TiW3 in Immm, (010) slab, 4.4-Å-thick slab by PBEsol+DMFT → electronic specific heat coefficient Cel/T 12.560 mJ/(mol K²)